Simulation summary

CaMg7 in Fm-3m / r2SCAN meta-GGA / bare plasma frequency ωpl 7.04 eV / Fermi velocity vF (rms) 9.50 ×10⁵ m/s / interconnect figure of merit ρλ 9.77 ×10⁻¹⁶ Ω m²
GeVY in P4/nmm / r2SCAN meta-GGA / per-atom electron population of the occupied Y(4d) states 2.1 / occupied Y 4d band centre relative to EF -1.84 eV / per-atom electron population of the occupied V(3d) states 3.9 / occupied V 3d band centre relative to EF -1.27 eV / per-atom electron population of the occupied Ge(4s) states 1.3 / occupied Ge 4s band centre relative to EF -8.75 eV
NbSi2TaY2 in P-4m2 / PET-MAD-S 1.6 (machine-learned potential) / second-order elastic constant C11 111.1 GPa / second-order elastic constant C12 118.0 GPa / second-order elastic constant C13 51.05 GPa / second-order elastic constant C33 145.7 GPa / second-order elastic constant C44 50.21 GPa
HfS2 (hafnium disulfide) in R-3m, on the lattice of MoS2 / HSE06 hybrid DFT / theoretical band gap 0.00 eV [observed: unstrained HfS2 (P-3m1): band gap = 1.96 eV]
(10-11)-oriented Li2Pd surface in P6/mmm, outermost layer Li, subsurface Pd / r2SCAN meta-GGA / isotropic surface stress f (tensile positive) 1.0 N/m
GaPt4Sc2Sn in Amm2 / r2SCAN meta-GGA / unscreened intraband plasma energy 3.45 eV / lowest bare plasma energy over all polarisations 2.62 eV / lowest-energy plasmon 11.98 eV / solar energy absorption of an opaque layer 47 % / luminous transmittance T_lum for a 10 nm thin film 27 % / spectral extent of optical hyperbolicity 0.06 eV
CsCu2NbTe4 in Pna21 / r2SCAN+rVV10 / elastic stiffness constant C44 17.5 GPa / elastic stiffness constant C55 15.2 GPa / elastic stiffness constant C66 4.8 GPa
HfTi2Mo in Immm / r2SCAN meta-GGA / DOS at the Fermi level 1.00 per eV per atom